Calculated properties

Co<sub>6</sub>La<sub>12</sub>Pt (Im-3) was studied in r²SCAN, where its energy above the convex hull equals 122 meV/atom, its cohesive energy per atom equals 4.35 eV/atom, its total DOS at the Fermi energy equals 0.88 per eV per atom, its bare electronic specific heat coefficient γ equals 39.5 mJ/(mol K²), its density ρ equals 7.28 g/cm³ and its ΔH<sub>f</sub> (incl. SOC) equals -0.076 eV/atom.

Rh<sub>6</sub>VZn (P4/mmm) was studied in r²SCAN, where its energy above the convex hull equals 28 meV/atom, its cohesive energy per atom equals 5.15 eV/atom, its total DOS at the Fermi energy equals 1.06 per eV per atom, its bare electronic specific heat coefficient γ equals 20.00 mJ/(mol K²) and its density ρ equals 11.24 g/cm³.

Cu<sub>2</sub>FeNi<sub>5</sub> (I4/mmm) was studied in r²SCAN, where its energy above the convex hull equals 32 meV/atom, its cohesive energy per atom equals 4.50 eV/atom, its total DOS at the Fermi energy equals 0.53 per eV per atom, its bare electronic specific heat coefficient γ equals 10.00 mJ/(mol K²) and its density ρ equals 9.08 g/cm³.

Ir<sub>3</sub>Ti<sub>4</sub>V (I4/mmm) was studied in r²SCAN, where its energy above the convex hull equals 4 meV/atom, its cohesive energy per atom equals 6.43 eV/atom, its total DOS at the Fermi energy equals 0.41 per eV per atom, its bare electronic specific heat coefficient γ equals 7.76 mJ/(mol K²), its density ρ equals 11.59 g/cm³ and its ΔH<sub>f</sub> (incl. SOC) equals -0.833 eV/atom.

AgHfIn<sub>2</sub> (P4/mmm) was studied in r²SCAN, where its energy above the convex hull equals 12 meV/atom, its cohesive energy per atom equals 3.69 eV/atom, its total DOS at the Fermi energy equals 0.32 per eV per atom, its bare electronic specific heat coefficient γ equals 3.04 mJ/(mol K²), its density ρ equals 10.48 g/cm³ and its ΔH<sub>f</sub> (incl. SOC) equals -0.179 eV/atom.

Within r²SCAN, CaNbB4 (P6/mmm) is found to have an energy above the convex hull of 1 meV/atom, a cohesive energy per atom of 6.14 eV/atom, a total DOS at the Fermi energy of 0.35 per eV per atom, a bare electronic specific heat coefficient γ of 4.86 mJ/(mol K²) and a density ρ of 4.67 g/cm³.

Sc6IrPt5 (Cmmm) was studied in r²SCAN, where its energy above the convex hull equals 22 meV/atom, its cohesive energy per atom equals 6.24 eV/atom, its total DOS at the Fermi energy equals 0.51 per eV per atom, its bare electronic specific heat coefficient γ equals 14.4 mJ/(mol K²), its density ρ equals 11.34 g/cm³ and its ΔH<sub>f</sub> (incl. SOC) equals -1.237 eV/atom.

Within r²SCAN, ErPt2Si2 (I4/mmm) (remark: 4f levels left out) is found to have an energy above the convex hull of 67 meV/atom, a total DOS at the Fermi energy of 0.52 per eV per atom, a bare electronic specific heat coefficient γ of 6.15 mJ/(mol K²), a density ρ of 12.08 g/cm³ and a ΔH<sub>f</sub> (incl. SOC) of -1.054 eV/atom.

In<sub>2</sub>Pt<sub>4</sub>Sr<sub>3</sub> (C2/m) was studied in r²SCAN, where its energy above the convex hull equals 49 meV/atom, its cohesive energy per atom equals 4.51 eV/atom, its total DOS at the Fermi energy equals 0.46 per eV per atom, its bare electronic specific heat coefficient γ equals 9.72 mJ/(mol K²), its density ρ equals 9.48 g/cm³ and its ΔH<sub>f</sub> (incl. SOC) equals -0.818 eV/atom.

InZn<sub>3</sub>Zr<sub>4</sub> (P4/mmm) was studied in r²SCAN, where its energy above the convex hull equals 35 meV/atom, its cohesive energy per atom equals 4.02 eV/atom, its total DOS at the Fermi energy equals 0.47 per eV per atom, its bare electronic specific heat coefficient γ equals 8.80 mJ/(mol K²) and its density ρ equals 7.28 g/cm³.

Al<sub>9</sub>Sc<sub>2</sub>Y (P4/mmm) was studied in r²SCAN, where its energy above the convex hull equals 15 meV/atom, its cohesive energy per atom equals 4.17 eV/atom, its total DOS at the Fermi energy equals 0.29 per eV per atom, its bare electronic specific heat coefficient γ equals 8.2 mJ/(mol K²) and its density ρ equals 3.29 g/cm³.

Within r²SCAN, As<sub>3</sub>PS<sub>3</sub>Y<sub>8</sub> (R-3m) is found to have an energy above the convex hull of 28 meV/atom, a cohesive energy per atom of 5.49 eV/atom, a total DOS at the Fermi energy of 0.44 per eV per atom, a bare electronic specific heat coefficient γ of 15.6 mJ/(mol K²) and a density ρ of 4.88 g/cm³.

CrMnV<sub>4</sub> (P4/mmm) was studied in r²SCAN, where its energy above the convex hull equals 22 meV/atom, its cohesive energy per atom equals 4.29 eV/atom, its total DOS at the Fermi energy equals 0.77 per eV per atom, its bare electronic specific heat coefficient γ equals 10.86 mJ/(mol K²) and its density ρ equals 6.92 g/cm³.

Within r²SCAN, BiCa<sub>5</sub>Pt<sub>2</sub> (I4/mcm) is found to have an energy above the convex hull of 6 meV/atom, a cohesive energy per atom of 3.93 eV/atom, a total DOS at the Fermi energy of 0.63 per eV per atom, a bare electronic specific heat coefficient γ of 11.92 mJ/(mol K²), a density ρ of 5.89 g/cm³ and a ΔH<sub>f</sub> (incl. SOC) of -0.895 eV/atom.

Within r²SCAN, CP<sub>2</sub>Ta<sub>4</sub> (P-62m) is found to have an energy above the convex hull of 72 meV/atom, a cohesive energy per atom of 7.42 eV/atom, a total DOS at the Fermi energy of 0.48 per eV per atom, a bare electronic specific heat coefficient γ of 7.91 mJ/(mol K²), a density ρ of 13.23 g/cm³ and a ΔH<sub>f</sub> (incl. SOC) of -0.815 eV/atom.

Within r²SCAN, Sc2Pt2In (P4/mbm) is found to have an energy above the convex hull of 1 meV/atom, a cohesive energy per atom of 5.51 eV/atom, a total DOS at the Fermi energy of 0.51 per eV per atom, a bare electronic specific heat coefficient γ of 5.95 mJ/(mol K²), a density ρ of 10.38 g/cm³ and a ΔH<sub>f</sub> (incl. SOC) of -1.124 eV/atom.

CuGa<sub>3</sub>Y<sub>4</sub> (P4/mmm) was studied in r²SCAN, where its energy above the convex hull equals 81 meV/atom, its cohesive energy per atom equals 4.16 eV/atom, its total DOS at the Fermi energy equals 0.60 per eV per atom, its bare electronic specific heat coefficient γ equals 11.36 mJ/(mol K²) and its density ρ equals 5.84 g/cm³.

NbMnAl (Imma) was studied in r²SCAN, where its energy above the convex hull equals 0.0 meV/atom, its cohesive energy per atom equals 4.75 eV/atom, its total DOS at the Fermi energy equals 0.34 per eV per atom, its bare electronic specific heat coefficient γ equals 2.40 mJ/(mol K²) and its density ρ equals 6.33 g/cm³.

Within r²SCAN, H<sub>6</sub>RhTh (R-3m) is found to have an energy above the convex hull of 0.0 meV/atom, a cohesive energy per atom of 3.59 eV/atom, a total DOS at the Fermi energy of 0.25 per eV per atom, a bare electronic specific heat coefficient γ of 4.64 mJ/(mol K²), a density ρ of 8.16 g/cm³ and a ΔH<sub>f</sub> (incl. SOC) of -0.416 eV/atom.

Co<sub>6</sub>GaMn<sub>5</sub> (Cmmm) was studied in r²SCAN, where its energy above the convex hull equals 53 meV/atom, its cohesive energy per atom equals 4.09 eV/atom, its total DOS at the Fermi energy equals 0.59 per eV per atom, its bare electronic specific heat coefficient γ equals 16.7 mJ/(mol K²) and its density ρ equals 8.45 g/cm³.

Within r²SCAN, Sc3CuGa3 (C2/m) is found to have an energy above the convex hull of 11 meV/atom, a cohesive energy per atom of 4.12 eV/atom, a total DOS at the Fermi energy of 0.63 per eV per atom, a bare electronic specific heat coefficient γ of 10.50 mJ/(mol K²) and a density ρ of 5.25 g/cm³.

Ce<sub>2</sub>Ge<sub>5</sub>Pd<sub>3</sub> (Ibam) was studied in r²SCAN, where its energy above the convex hull equals 0.0 meV/atom, its cohesive energy per atom equals 4.74 eV/atom, its total DOS at the Fermi energy equals 0.42 per eV per atom, its bare electronic specific heat coefficient γ equals 9.8 mJ/(mol K²) and its density ρ equals 8.33 g/cm³.

As<sub>3</sub>Ca<sub>3</sub>Ni<sub>2</sub> (Cmcm) was studied in r²SCAN, where its energy above the convex hull equals 58 meV/atom, its cohesive energy per atom equals 3.97 eV/atom, its total DOS at the Fermi energy equals 0.46 per eV per atom, its bare electronic specific heat coefficient γ equals 8.72 mJ/(mol K²) and its density ρ equals 4.88 g/cm³.

Cu<sub>2</sub>LaSn<sub>2</sub> (C2/m) was studied in r²SCAN, where its energy above the convex hull equals 0.0 meV/atom, its cohesive energy per atom equals 4.16 eV/atom, its total DOS at the Fermi energy equals 0.28 per eV per atom, its bare electronic specific heat coefficient γ equals 3.30 mJ/(mol K²), its density ρ equals 7.74 g/cm³ and its ΔH<sub>f</sub> (incl. SOC) equals -0.509 eV/atom.

Sr4PdIn (C2/c) was studied in r²SCAN, where its energy above the convex hull equals 63 meV/atom, its cohesive energy per atom equals 2.68 eV/atom, its total DOS at the Fermi energy equals 0.61 per eV per atom, its bare electronic specific heat coefficient γ equals 8.58 mJ/(mol K²) and its density ρ equals 4.11 g/cm³.

Within r²SCAN, Ge<sub>2</sub>MnTi<sub>6</sub> (P-62m) is found to have an energy above the convex hull of 52 meV/atom, a cohesive energy per atom of 4.77 eV/atom, a total DOS at the Fermi energy of 0.77 per eV per atom, a bare electronic specific heat coefficient γ of 16.38 mJ/(mol K²) and a density ρ of 5.64 g/cm³.

Within r²SCAN+rVV10, CsCeSeF2 (Cmcm) is found to have an energy above the convex hull of 68 meV/atom, a cohesive energy per atom of 5.04 eV/atom, a total DOS at the Fermi energy of 0.19 per eV per atom, a bare electronic specific heat coefficient γ of 2.25 mJ/(mol K²) and a density ρ of 4.92 g/cm³.

Y2IrPt3Ga4 (P-4m2) was studied in r²SCAN, where its energy above the convex hull equals 5 meV/atom, its cohesive energy per atom equals 5.38 eV/atom, its total DOS at the Fermi energy equals 0.57 per eV per atom, its bare electronic specific heat coefficient γ equals 13.3 mJ/(mol K²), its density ρ equals 11.27 g/cm³ and its ΔH<sub>f</sub> (incl. SOC) equals -0.990 eV/atom.

Within r²SCAN+rVV10, Ba5GaAt5 (C2/m) is found to have an energy above the convex hull of 21 meV/atom, a total DOS at the Fermi energy of 0.12 per eV per atom, a bare electronic specific heat coefficient γ of 3.0 mJ/(mol K²), a density ρ of 5.48 g/cm³ and a ΔH<sub>f</sub> (incl. SOC) of -1.252 eV/atom.

CaFe6Ga6 (Immm) was studied in r²SCAN, where its energy above the convex hull equals 43 meV/atom, its cohesive energy per atom equals 3.82 eV/atom, its total DOS at the Fermi energy equals 0.54 per eV per atom, its bare electronic specific heat coefficient γ equals 16.4 mJ/(mol K²) and its density ρ equals 7.03 g/cm³.

Ca<sub>3</sub>MgZn (Pm-3m) was studied in r²SCAN, where its energy above the convex hull equals 78 meV/atom, its cohesive energy per atom equals 1.95 eV/atom, its total DOS at the Fermi energy equals 0.86 per eV per atom, its bare electronic specific heat coefficient γ equals 10.10 mJ/(mol K²) and its density ρ equals 2.27 g/cm³.

Within r²SCAN, Pt<sub>4</sub>Ru<sub>2</sub>W (C2/m) is found to have an energy above the convex hull of 64 meV/atom, a cohesive energy per atom of 6.32 eV/atom, a total DOS at the Fermi energy of 0.96 per eV per atom, a bare electronic specific heat coefficient γ of 15.89 mJ/(mol K²), a density ρ of 18.71 g/cm³ and a ΔH<sub>f</sub> (incl. SOC) of -0.122 eV/atom.